Formula; Symmetry; Functional; Result
cubic YbPd2; Fd-3m; DFT (r2SCAN); "unit cell volume 444.0 Å³; number of atoms in the cell 24"
tetragonal K2MgFeF6; P4/mmm; DFT (r2SCAN); "unit cell volume 132.2 Å³; number of atoms in the cell 10"
cubic YbPb3; Pm-3m; DFT (r2SCAN); unit cell volume (4 atoms) 115.2 Å³
monoclinic NaKIn2O2; Cm; MACE-MPA-0 (machine-learned potential); "unit cell volume 269.4 Å³; number of atoms in the cell 12"
hexagonal Li2Ba2PAs; P-6m2; DFT (PBEsol); "unit cell volume (6 atoms) 153.0 Å³; volume per atom 25.50 Å³"
cubic ZrRhCo4; F-43m; r2SCAN+rVV10; unit cell volume (24 atoms) 306.9 Å³
trigonal CaScCo2Pb2; P-3m1; DFT (LDA); "unit cell volume 118.4 Å³; number of atoms in the cell 6; volume per atom 19.73 Å³"
orthorhombic In2Al2PSb3; Pmm2; DFT (r2SCAN); "unit cell volume (8 atoms) 237.0 Å³; volume per atom 29.63 Å³"